Computed values

Formula, Space group, Functional, Result
La4SiTe3, I4/mmm, r²SCAN+rVV10, unscreened plasma energy of free electrons 3.58 eV; least unscreened plasma energy over polarisations 3.11 eV; lowest plasmon 13.81 eV; sunlight absorbed by an opaque piece 63 %; daylight through a 10 nm film 51 %; width of hyperbolic range 0.00 eV
Nb2CS MAX phase, P63/mmc, r2SCAN meta-GGA, resistivity at 300 K (a) 35 μΩ cm; resistivity at 300 K (c) 120 μΩ cm